{"compound": "ZrCuGa2", "space_group": "P4/nmm", "method": "optB88-vdW", "density of states within about 0.2 eV of the Fermi energy [states/eV per atom]": 0.387}
{"compound": "AsSe2", "space_group": "R-3m", "system": "in the unit cell of SbSe2", "method": "vdW-DF-cx", "density of states within about 0.2 eV of the Fermi energy [states/eV per atom]": 0.724}
{"compound": "MnRhCoSi", "space_group": "F-43m", "method": "PBEsol+SOC", "density of states within about 0.2 eV of the Fermi energy [states/eV per atom]": 0.286, "maximum atom-resolved spin moment [μB]": 3.299, "highest atom-resolved orbital moment m_L in absolute value [μB]": 0.034}
{"compound": "Nb2AlC", "space_group": "R-3m", "system": "+3% (0001) biaxial strain", "method": "optB88-vdW", "density of states within about 0.2 eV of the Fermi energy [states/eV per atom]": 0.509, "average electron speed at the Fermi level [10⁵ m/s]": 4.350}
{"compound": "ZrCd3", "space_group": "Pm-3m", "system": "(111) surface, 7.5 Å film", "method": "TM", "density of states within about 0.2 eV of the Fermi energy [states/eV per atom]": 1.035}
{"compound": "gallium", "space_group": "R-3m", "method": "HSE12s", "density of states within about 0.2 eV of the Fermi energy [states/eV per atom]": 0.355}
{"compound": "Cr2Co3", "space_group": "I4/mmm", "system": "at 20 GPa", "method": "GGA-PBEsol", "density of states within about 0.2 eV of the Fermi energy [states/eV per atom]": 1.081, "maximum atom-resolved spin moment [μB]": 0.091}
{"compound": "Pt3IrGe4", "space_group": "C2/m", "method": "HSE12s", "density of states within about 0.2 eV of the Fermi energy [states/eV per atom]": 0.259}
{"compound": "TaPd6Zn", "space_group": "P4/mmm", "method": "HSE06 hybrid DFT", "density of states within about 0.2 eV of the Fermi energy [states/eV per atom]": 0.205, "shear modulus (VRH average) [GPa]": 84.19, "Young's modulus E in the Hill approximation [GPa]": 218.8, "elastic stiffness coefficient c11 [GPa]": 269.6, "elastic stiffness coefficient c12 [GPa]": 146.6, "elastic stiffness coefficient c13 [GPa]": 140.2}
{"compound": "Cu2Li2MoO4", "space_group": "C2/m", "method": "GGA-PBEsol", "remark": "doubtful", "density of states within about 0.2 eV of the Fermi energy [states/eV per atom]": 0.327}
{"compound": "NbMo2Se2Te4", "space_group": "P3m1", "method": "rev-vdW-DF2", "density of states within about 0.2 eV of the Fermi energy [states/eV per atom]": 0.536}
{"compound": "Ta2ReS6", "space_group": "Cm", "method": "rev-vdW-DF2", "density of states within about 0.2 eV of the Fermi energy [states/eV per atom]": 0.378}